First-principles data

- lithium tetraborate (space group I4_1cd): PBE+D3 static dielectric constant 6.7 [lab value: static permittivity = 8.2 (single crystal, SAW substrate)]
- Ba6Co2ON6 (space group R-3): DFT-r2SCAN net magnetic moment 0.40 μB per atom
- GaMoO4 (gallium molybdenum oxide) (space group I4_1md), (100) surface, O termination above GaMoO2: r2SCAN+U filled surface states above valence top 0.73 eV, tensile surface stress averaged over directions 2.6 N/m
- film of Nb3Pt(111) on CaAgP(10-10): r2SCAN+rVV10 with HSE06 band edges (remark: this method failed a lab check: a barrier's change between two metals on one substrate) electron barrier -0.0995 eV, hole barrier 0.241 eV